Simulation summary

| crystal | space group | system | functional | remark | result |
|---|---|---|---|---|---|
| MgEr₂Se₄ spinel | - | V_Er | r²SCAN+rVV10 with HSE06 band edges | further charges may be stable | zero-phonon line energy E_ZPL for capture of an electron by the defect with charge -2 0.80 eV; dFC (electron capture, initial charge state -2) 0.49 eV; mean energy of the phonons coupled to electron capture by a center of charge -2 21 meV; lower-bound estimate of the Huang–Rhys parameter S for electron trapping in charge state -2 23.4; classical barrier for electron capture by multiphonon emission at a center of charge -2 0.05 eV |
| RhVO4 | Cmmm | - | r2SCAN | - | ρ × λ (worst axis) 21.9 ×10⁻¹⁶ Ω m²; charge-current spin polarization Pj 58 % |
| NpP₄S₁₂ | #88 | - | r2SCAN | - | energy separation between the spin-up and spin-down valence band maxima 0.07 eV; E_CBM(opposite spin) − E_CBM 0.97 eV |
| MnCuBaSe₃ | #63 | - | r2SCAN | - | electron occupation of the 5p subshell per barium atom 6.0; band center ε_5p − EF of occupied Ba states -13.09 eV; electron occupation of the 3d subshell per copper atom 9.7; band center ε_3d − EF of occupied Cu states -2.23 eV; electron occupation of the 3d subshell per manganese atom 5.3; band center ε_3d − EF of occupied Mn states -3.36 eV |